DFT results

With r2SCAN+rVV10, we obtain for TeSe (P1) a volume of the unit cell (6 atoms) of 181.7 Å³ and a volume per atom of 30.29 Å³.

With DFT-r2SCAN, we obtain for tetragonal Cu15Al4Sn (P4/mmm) a volume of the unit cell of 249.2 Å³, a number of atoms in the cell of 20 and a volume per atom of 12.46 Å³.

Calculations on trigonal HfZr3Al2C2 (P3m1) with DFT-PBEsol yield a volume of the unit cell of 134.6 Å³, a number of formula units Z of 1 and a volume per atom of 16.82 Å³.

With rSCAN, we obtain for tetragonal Mg3Ti4Al (P4/mmm) a volume of the unit cell (Z = 1) of 143.4 Å³.

Calculations on monoclinic GeSi7C8 (Cm) with GFN1-xTB (tight binding) yield a volume of the unit cell of 365.1 Å³ and a number of formula units Z of 2.

Calculations on monoclinic ordered HgS0.25Se0.75 (Cm) with Stillinger-Weber (force field) yield a volume of the unit cell of 437.5 Å³ and a number of atoms in the cell of 16.

Calculations on P4N3Cl11 (P1) with r2SCAN+D4 yield a volume of the unit cell (Z = 1) of 456.3 Å³.

With MACE-MPA-0 (machine-learned potential), we obtain for monoclinic Mg2Sn2GeO8 (C2/m) a volume of the unit cell (26 atoms) of 316.7 Å³.

Calculations on orthorhombic MgZrSc5Sn (Amm2) with DFT-PBEsol yield a volume of the unit cell of 356.8 Å³ and a number of atoms in the cell of 16.

Calculations on Tl6SI4 (P4/mnc) with AM05 yield a volume of the unit cell (22 atoms) of 855.6 Å³ and a volume per atom of 38.89 Å³.

With DFT-r2SCAN, we obtain for V3OsN (Pm-3m) a volume of the unit cell (5 atoms) of 59.15 Å³ and a volume per atom of 11.83 Å³.

Calculations on FeCo2As3 (Pnma) with DFT-r2SCAN yield a volume of the unit cell of 321.6 Å³, a number of atoms in the cell of 24 and a volume per atom of 13.40 Å³.

Calculations on monoclinic KSbO2 (C2/c) with DFT-r2SCAN yield a volume of the unit cell (16 atoms) of 301.6 Å³.

With DFT-PBEsol, we obtain for Ni3Tl2SeS (R3m) a volume of the unit cell (hexagonal axes, Z = 3) of 358.7 Å³.

With SevenNet-0+D3(BJ) (machine-learned potential), we obtain for tetragonal strontium stannate a volume of the unit cell (Z = 4) of 269.8 Å³ and a volume per atom of 13.49 Å³.

Calculations on Al3Ni (Pm-3m) with DFT-PBEsol yield a volume of the unit cell of 55.26 Å³ and a number of atoms in the cell of 4.